DFT results

LiO in C2/m, [010] axis strained uniaxially by -3.6% by DFT (r2SCAN) => d_max from O to its first coordination shell 1.514 angstrom, strain averaged over the two transverse directions 1.150 %